First-principles data

## MnSiO3 clinopyroxene
RPBE results
remark: in its own antiferromagnetic order
magnetic moment: 0.00 μB per formula unit

## CsGdCdSe3 (Cmcm)
LAK results
remark: in its own antiferromagnetic order
magnetic moment: 0.00 μB per formula unit

## KMn4GeAs2 (#123)
r2SCAN results
magnetic moment: 0.00 μB per formula unit

## Nb5CrGa2 (P-4m2)
PBEsol results
remark: another spin order may be lower
magnetic moment: 1.58 μB per formula unit

## RbCuAu2Te2 (#67)
r2SCAN+rVV10 results
magnetic moment: 0.00 μB per formula unit

## Fe4CoGa5 (#123)
rSCAN results
remark: another spin order may be lower
magnetic moment: 8.28 μB per formula unit

## Bi12CuIn3O28 (#5)
r2SCAN results
remark: the magnetic order is undecided
magnetic moment: 2.00 μB per formula unit

## LaGa2AlN4 (#152)
r2SCAN results
magnetic moment: 0.00 μB per formula unit

## Pt2HfS6 (#156)
r2SCAN+rVV10 results
magnetic moment: 0.00 μB per formula unit

## α-MnMoO4-type CrVO4
PBE0 results
remark: other calculations of this phase find no net moment
magnetic moment: 3.0 μB per formula unit

## Ca3AgRuO6 (#15)
r2SCAN results
magnetic moment: 0.00 μB per formula unit

## Mg3AuGa3 (#12)
r2SCAN results
magnetic moment: 0.00 μB per formula unit

## Np2Rh2Al (#127)
optPBE-vdW results
remark: another spin order may be lower
magnetic moment: 6.90 μB per formula unit

## TmCuAs2 (#129)
PBE results
remark: not the ground state
magnetic moment: 1.49 μB per formula unit

## D019 Fe3Ge (#194)
r2SCAN-L results
magnetic moment: 6.55 μB per formula unit

## Cu2Au4O3 (#115)
r2SCAN results
magnetic moment: 0.00 μB per formula unit

## AgCeCu2 (#194)
MS1 results
remark: another spin order may be lower
magnetic moment: 1.02 μB per formula unit

## SrCaGa2Al2 (#164)
r2SCAN results
magnetic moment: 0.14 μB per formula unit

## κ-Hf9W4S
r2SCAN results
magnetic moment: 0.00 μB per formula unit

## Sc3CdB4Sb2 (#164)
r2SCAN results
magnetic moment: 0.00 μB per formula unit

## L12 Fe3Au
LDA results
magnetic moment: 7.29 μB per formula unit

## Co3Ga (#194)
r2SCAN results
magnetic moment: 4.98 μB per formula unit

## Ti4Pt2Zn5 (#10)
r2SCAN results
magnetic moment: 0.08 μB per formula unit

## AcTaO4 (#36)
r2SCAN+rVV10 results
magnetic moment: 0.00 μB per formula unit

## TiYAl2O6 (#121)
PBEsol results
remark: another spin order may be lower
magnetic moment: 1.0 μB per formula unit

## Sr2PtNpO6 (#12)
r2SCAN results
magnetic moment: 0.00 μB per formula unit

## Ir4Mn3Al (#229)
optB88-vdW results
remark: another spin order may be lower
magnetic moment: 11.95 μB per formula unit

## Ca6In2NF (#225)
r2SCAN results
magnetic moment: 0.59 μB per formula unit

## PbTaO4 (C2)
r2SCAN+rVV10 results
magnetic moment: 0.00 μB per formula unit

## Na5CaO2 (#166)
r2SCAN results
magnetic moment: 0.00 μB per formula unit

## rock-salt EuSe
RPBE results
magnetic moment: 7.0 μB per formula unit

## KUF6 (#148)
r2SCAN results
remark: another spin order may be lower
magnetic moment: 1.00 μB per formula unit